[PBE] Dy2SmO4I [Cmcm]: mass per unit volume = 7.41 g/cc
[GLLB-SC] Cs2SiF6 [Fm-3m]: calculated band-gap energy = 13.46 eV